Simulation summary

## CsYTe3O8 (R-3, No. 148)
r²SCANh results
theoretical least direct gap: 4.66 eV